When AlGa₂Pd₅Ca₂ in P4/mbm, #127 is calculated with r2SCAN, the resistivity × MFP, worst axis is 21.7 ×10⁻¹⁶ Ω m². When Fm-3m Au(100) on C2/c Y2GeO5(10-1) is calculated with r2SCAN+rVV10 with HSE06 band edges (remark: this method failed a lab check: a barrier's change between two metals on one substrate), the n-type Schottky barrier height is 2.67 eV and the p-type Schottky barrier height is 3.19 eV. We ran r2SCAN on Al₃InY₃ in C2/m, #12 and found that its magnetisation μ0M is 0.076 T and its spin polarisation P(EF) is 11 %. We ran r2SCAN on MoVC in P3m1, #156 and found that its C11 is 511 GPa, its C12 is 120 GPa, its C13 is 149 GPa, its C33 is 480 GPa, its C44 is 119 GPa and its C14 is -27.8 GPa. As measured, AlO(OH) (Pnma) has a density of 3.4 g/cm³ (diaspore). When α-aluminum oxyhydroxide is calculated with r2SCAN+rVV10, the D_calc is 3.41 g/cm³, the formation energy with respect to competing phases is -22 meV per atom and the atomisation energy per atom is 5.49 eV atom⁻¹. We ran r2SCAN+rVV10 and r2SCAN on Sc₂SrSe₄ in Cmcm, #63 and found that its electron–LO-phonon coupling constant αe is 1.56, its electron polaron stabilization energy is 43 meV, its polaron effective mass m*p (electron) is 0.77 m₀, its hole Fröhlich coupling constant is 1.48, its hole-polaron binding energy Eb is 43 meV and its hole polaron effective mass is 0.76 m₀. We ran r2SCAN on GaRh₃Hf₂ in P3̄m1, #164 and found that its CIELAB lightness is 67, its color coordinate a* is 2, its CIELAB b* is -5 and its C* value in CIELAB color space is 5. When CrTiHfC₃ in P6̄m2, #187 is calculated with r2SCAN, the average volume per atom is 10.3 Å^3/atom. We ran r2SCAN on La4Mg3Al in P4/mmm and found that its mean Bader charge on lanthanum atoms is 0.77 e, its mean Bader charge on magnesium atoms is -0.56 e and its mean Bader charge on aluminum atoms is -1.42 e. We ran r2SCAN on Ga₂CuAsSe₂ in Cmc2₁, #36 and found that its low-frequency dielectric constant is 15.4. We ran r2SCAN on Co₄ScSi₂ in P4₂/mnm, #136 and found that its Curie temp. is 709 K, its magnetic transition temperature (MFA) is 1140 K, its Curie–Weiss temperature is 1140 K and its total magnon bandwidth W_mag is 786 meV. We ran r2SCAN with HSE06 band edges on a calcium substitutional on praseodymium (Ca(Pr)) in Pr₂(HPO₃)₃·H₂O in P2₁/c, #14 (on the 4e position, fractional coordinates 0.09, 0.21, 0.46) (remark: further charges may be stable; 4f levels left out) and found that its (0/−) thermodynamic transition level above the valence band edge is 1.77 eV and its (0/−) thermodynamic transition level below the conduction band edge is 5.66 eV.